Calculated properties

Cl1 H3 Rb4 (Pm-3m, No. 221) was studied in PET-OMAD-S (machine-learned potential), where its mean linear thermal expansion coefficient at 300 K equals 32.85 10⁻⁶/K, its mean Grüneisen parameter at 300 K equals 1.028, its heat capacity at constant pressure at 300 K equals 177.52 J/(mol K) and its entropy at 298.15 K equals 301.84 J/(mol K).